Within DFT-r2SCAN, SnCSi6 in P-42m, tetragonal is found to have a cell volume of 149.3 Å³, a number of atoms in the cell of 8 and a volume per atom of 18.67 Å³.